Simulation summary

At the PET-OMAD-S (machine-learned potential) level, Ga2Al2As3P (Cmm2) shows a lowest zone-center optical phonon frequency (negative if imaginary) of 68.93 cm⁻¹, a linear CTE α_avg (300 K) of 4.212 ppm/K, a Grüneisen γ(300 K) of 0.518, a C_P(T = 300 K) of 179.68 J/(mol K) and an entropy at 298.15 K of 236.64 J/(mol K).